r²SCAN with HSE06 band edges gives a Ba-site vacancy in cubic double perovskite Ba2O6TaY (under the most favorable growth conditions for the defect) (remark: further charges may be stable; The perfect crystal gains by a distortion that a defect or a carrier set off in another calculation, so it is probably unstable at 0 K, and these numbers are for the undistorted form) a defect formation energy E^f for a mid-gap Fermi level of 0.04 eV.